{"formula": "In₂N", "sg": "R3̄m, rhombohedral", "xc": "LDA", "cell volume V (hexagonal axes, Z = 6) [Å³]": 301.0}
{"formula": "S", "sg": "P3₁21, trigonal", "xc": "PBE+D4", "volume of the unit cell (3 atoms) [Å³]": 68.62}
{"formula": "YGeBi", "sg": "Cmcm, orthorhombic", "xc": "r²SCAN-L", "volume of the conventional unit cell [Å³]": 307.3, "number of atoms in the cell": 12}
{"formula": "spinel Cr₂FeO₄", "xc": "vdW-DF3-opt2", "unit cell volume (Z = 8) [Å³]": 574.0}
{"formula": "MnPdSeS3", "sg": "Cm", "xc": "rev-vdW-DF2", "unit-cell volume [Å³]": 215.1, "number of formula units Z": 2}
{"formula": "NbSi7C8", "sg": "Cm", "xc": "GFN1-xTB (tight binding)", "conventional cell volume [Å³]": 371.3, "number of formula units Z": 2, "volume per atom [Å³]": 11.60}
{"formula": "Mn5O8", "sg": "R-3", "xc": "r²SCAN+U", "conventional cell volume (hexagonal axes) [Å³]": 1247, "number of formula units Z": 9, "volume per atom [Å³]": 10.66}
{"formula": "InGaAs₂", "sg": "Pmc2₁, orthorhombic", "xc": "SevenNet-l3i5 (machine-learned potential)", "cell volume V [Å³]": 213.9, "number of formula units Z": 2}
{"formula": "ordered Mg₀.₆Hg₀.₄S", "sg": "I4̄m2, tetragonal", "xc": "r²SCAN", "volume of the unit cell [Å³]": 479.0, "number of atoms in the cell": 20, "volume per atom [Å³]": 23.95}
{"formula": "CoFeF₂Cl₂", "sg": "Cmmm, orthorhombic", "xc": "MACE-MPA-0 (machine-learned potential)", "volume of the conventional unit cell [Å³]": 209.4, "number of formula units Z": 2}
{"formula": "InKI₃", "sg": "R3, rhombohedral", "xc": "LDA", "cell volume V (hexagonal axes) [Å³]": 1205, "number of formula units Z": 6, "volume per atom [Å³]": 40.17}
{"formula": "B₂NP", "sg": "R3m, rhombohedral", "xc": "GGA-PBEsol", "volume of the conventional unit cell (hexagonal axes, 12 atoms) [Å³]": 104.5}
{"formula": "Fe2IrTcO8", "sg": "P2", "xc": "HSE", "conventional cell volume [Å³]": 124.6, "number of atoms in the cell": 12}
{"formula": "Fe₂MnGe₃", "sg": "Cmmm, orthorhombic", "xc": "BEEF-vdW", "unit cell volume [Å³]": 177.6, "number of formula units Z": 2}
{"formula": "NbTi₂N₃", "sg": "I4/mmm, tetragonal", "xc": "PET-OMat-S (machine-learned potential)", "unit cell volume [Å³]": 121.8, "number of formula units Z": 2}
{"formula": "V4WC4N", "sg": "R-3m", "xc": "LDA", "unit cell volume (hexagonal axes) [Å³]": 267.1, "number of atoms in the cell": 30, "volume per atom [Å³]": 8.902}
{"formula": "Be₅Hg₂S₆Te", "sg": "R3m, rhombohedral", "xc": "GGA-PBEsol", "unit-cell volume (hexagonal axes, 42 atoms) [Å³]": 761.2, "volume per atom [Å³]": 18.12}
{"formula": "NbGaBa₂O₆", "sg": "Fm3̄m, cubic", "xc": "GGA-PBEsol", "unit-cell volume [Å³]": 517.1, "number of atoms in the cell": 40}
{"formula": "Zn₃Hg₄MgSe₈", "sg": "P3m1, trigonal", "xc": "GGA-PBEsol", "volume of the unit cell [Å³]": 417.3, "number of formula units Z": 1}
{"formula": "Pt₂NaTe", "sg": "R3̄m, rhombohedral", "xc": "r²SCAN", "unit cell volume (hexagonal axes) [Å³]": 279.6, "number of formula units Z": 3}
{"formula": "InScBiI", "sg": "P-6m2", "xc": "rev-vdW-DF2", "unit-cell volume [Å³]": 260.2, "number of formula units Z": 2}
{"formula": "1T-VSe₂", "xc": "r²SCAN+D3(BJ)", "cell volume (3 atoms) [Å³]": 60.91, "volume per atom [Å³]": 20.30}
{"formula": "Cd₃MgO₄", "sg": "P4̄3m, cubic", "xc": "AM05", "cell volume V [Å³]": 120.6, "number of formula units Z": 1}
{"formula": "In₂MgS₄", "sg": "P3m1, trigonal", "xc": "r²SCAN", "conventional cell volume (Z = 2) [Å³]": 339.8}